Computed values

With r2SCAN meta-GGA, we obtain for the (101) surface of ReRuP (Pnma) a work function φ of 4.82 eV.
With r2SCAN+D3(BJ)-ATM, we obtain for an In2Rh3Mg(10-10) slab (P-3m1) (film 11.6 angstroms in thickness) a work function φ of 4.32 eV.
Calculations on a MoSi2-type ZnTi2(103) slab with r2SCAN meta-GGA yield a work function φ of 4.41 eV.
Calculations on a GaCoV6(111) slab (Pm-3) (terminated by half a plane of Ga, with 3 V beneath) with r2SCAN meta-GGA yield a work function φ of 3.87 eV.
Calculations on an Al4AuPdCa2(010) slab (Amm2) (Al4AuPdCa2-terminated, with Al4AuPdCa2 beneath) with r2SCAN meta-GGA yield a work function φ of 3.89 eV.
Calculations on a Zn3NiRh2(10-10) slab (P-3m1) (film 7.2 angstroms in thickness) with r2SCAN meta-GGA yield a work function φ of 4.63 eV.
With r2SCAN meta-GGA, we obtain for a Zr8O2N3(100) slab (C2/m) a work function φ of 4.29 eV.
With r2SCAN meta-GGA, we obtain for the (10-10) surface of YPt2In (P63/mmc) (ending in 2 In over YPt2) a work function φ of 3.98 eV.
Calculations on a PdCoSb2(10-10) slab (P-3m1) (film 6.8 angstroms in thickness) with r2SCAN meta-GGA yield a work function φ of 4.65 eV.
Calculations on a MoV2(101) slab (I4/mmm) with r2SCAN meta-GGA yield a work function φ of 3.94 eV.
Calculations on a trihafnium tetranitride(100) slab (I4/mmm) with r2SCAN meta-GGA yield a work function φ of 3.88 eV.
Calculations on a NiFe3N(110) slab (Pm-3m) (terminated by 2 Fe, with FeNiN beneath) with r2SCAN meta-GGA yield a work function φ of 3.95 eV.
With r2SCAN meta-GGA, we obtain for a NiCu4Si2S7(102) slab (P1) (terminated by Cu2.5NiSi2 (out of Cu4NiSi2), with 7 S beneath) a work function φ of 4.86 eV.
Calculations on an Al3Ti2Hf3(01-18) slab (R-3m) with r2SCAN meta-GGA yield a work function φ of 4.30 eV.
Calculations on a (100) film of InPt2Mg (t_film ≈ 8 Å, surface ∥ parent {110}_tet) with r2SCAN meta-GGA yield a work function φ of 4.18 eV.
Calculations on the (101) surface of MnB4 (Pnnm) (ending in B over B and Mn) with r2SCAN meta-GGA yield a work function φ of 4.92 eV.